DFT results

Calculations on SrPt4Si4 in I422 with DFT (r2SCAN) yield a mean imaginary part of the interband dielectric function from 800 to 2500 nm of 13. With DFT (r2SCAN), we obtain for CoPt3 in R-3m a mean imaginary part of the interband dielectric function from 800 to 2500 nm of 52. With DFT (r2SCAN), we obtain for CaLaPdSi2 in C2/m a mean imaginary part of the interband dielectric function from 800 to 2500 nm of 22. With DFT (r2SCAN), we obtain for Y3Pd2Al7 in R-3m a mean imaginary part of the interband dielectric function from 800 to 2500 nm of 28. Calculations on Y6Ge2AsS3 in C2/m with DFT (r2SCAN) yield a mean imaginary part of the interband dielectric function from 800 to 2500 nm of 5.6. With DFT (r2SCAN), we obtain for Hf2Rh3Pt3 in Pmmm a mean imaginary part of the interband dielectric function from 800 to 2500 nm of 26. Calculations on Mg5Pd4In in P4/mmm with DFT (r2SCAN) yield a mean imaginary part of the interband dielectric function from 800 to 2500 nm of 36. Calculations on ZrAuAl2 in Cmcm with DFT (r2SCAN) yield a mean imaginary part of the interband dielectric function from 800 to 2500 nm of 30. With r2SCAN+rVV10, we obtain for Y4AgTe2Se in P2/m a mean imaginary part of the interband dielectric function from 800 to 2500 nm of 23.